First-principles data

strontium tin bromide SrSnBr4 [P4/nmm] by r²SCAN+rVV10 → cell volume V (12 atoms) 373.1 Å³, volume per atom 31.09 Å³
niobium nitride Nb4N3 [Fmmm] by HSE → cell volume V (Z = 4) 326.5 Å³
Sr-Cu-Zn compound Sr2CuZn [R3m] by DFT-LDA → cell volume V (hexagonal axes) 358.9 Å³, number of formula units Z 3
zircon-type YAsO4 by DFT-LDA → cell volume V 303.1 Å³, number of formula units Z 4, volume per atom 12.63 Å³
zirconium selenide ZrSe [Cmcm] by HSE → cell volume V 156.6 Å³, number of atoms in the cell 8
Ti2PTe2 [P-3m1] by rev-vdW-DF2 → cell volume V (Z = 1) 109.9 Å³, volume per atom 21.99 Å³
indium aluminum gallium nitride In2AlGaN4 [Pm] by GGA-PBE → cell volume V 216.4 Å³, number of formula units Z 2
potassium hafnium lead sulfide KHf2PbS6 [C2/c] by MACE-MPA-0 (machine-learned potential) → cell volume V (40 atoms) 1088 Å³